## Y2La3Si2O12 (space group C2/m, monoclinic)
HSE06 results
remark: doubtful: the cell and its end members may not have kept one structure
mixing energy relative to Y5Si2O12 and La5Si2O12 in the C2/m structure: -0.654 meV per atom